DFT results

Task: estimate the r2SCAN result for a (321) slab of Y₃Sb₅O₁₂ (I-43m) (remark: may be polar).
Answer: surface formation energy 0.92 J m⁻²

Task: estimate the r2SCAN result for a (111) slab of Ca₂ZrO₄ (Pbam) (terminated by 2 O, with CaO beneath).
Answer: surface formation energy 1.17 J m⁻²

Q: What does PBEsol give for a (210) slab of Mg₃GaO (Pm-3m)?
A: The surface formation energy is 0.93 J m⁻².

Q: What does r2SCAN give for a (0001) slab of SrPb₂Ge₂O₇ (R-3c)?
A: The surface formation energy is 0.59 J m⁻².

Task: estimate the optPBE-vdW result for a (010) slab of Ca₃PdNi (P2₁/m) (6.2 Å film) (remark: doubtful: it includes the strain energy of another functional's geometry).
Answer: surface formation energy 0.76 J m⁻²

Task: estimate the r2SCAN result for the (100) surface of Rb2InGe4As7 (Cm).
Answer: surface formation energy 0.12 J m⁻²

Task: estimate the r2SCAN result for a (0001) slab of Fe₇Ru₂Si₉ (P-3m1) (no spin).
Answer: surface formation energy 1.92 J m⁻²

Q: What does r2SCAN give for a (001) slab of epsilon-Ti₂N (terminated by half a plane of Ti₂N, with Ti₂N beneath)?
A: The surface formation energy is 3.02 J m⁻².